We ran MACE-MPA-0+D3(BJ) (machine-learned potential) on BeCd2HgSe4 in Pmm2 and found that its conventional cell volume is 202.6 Å³ and its number of atoms in the cell is 8. When Zn3AgMg2 in R-3m is calculated with r2SCAN meta-GGA, the conventional cell volume (hexagonal axes) is 299.9 Å³ and the number of atoms in the cell is 18. When Pd2NiGa in P4/mmm is calculated with WC, the conventional cell volume (4 atoms) is 53.56 Å³ and the volume per atom is 13.39 Å³. When Ti3Li4O8 in C2 is calculated with r2SCAN meta-GGA, the conventional cell volume (30 atoms) is 282.0 Å³. When CoFe2Ni3 in P1 is calculated with GGA-PBEsol, the conventional cell volume (6 atoms) is 64.01 Å³. When monoclinic CaSi2O5 is calculated with AM05, the conventional cell volume (Z = 4) is 323.8 Å³. When BeCoCrO4 in Pnma is calculated with PBE+U, the conventional cell volume is 250.3 Å³ and the number of formula units Z is 4. We ran r2SCAN meta-GGA on pyrite-type MnSe2 and found that its conventional cell volume (Z = 4) is 262.9 Å³.